## NbHgCl4 (P4/mcc, No. 124)
r²SCAN+rVV10 results
density of states at the Fermi level with spin-orbit coupling: 0.08 per eV per atom

## HfCoNi2 (P4/mmm)
r2SCAN meta-GGA results
density of states at the Fermi level with spin-orbit coupling: 0.52 per eV per atom
cohesive energy including spin-orbit coupling: 5.28 eV/atom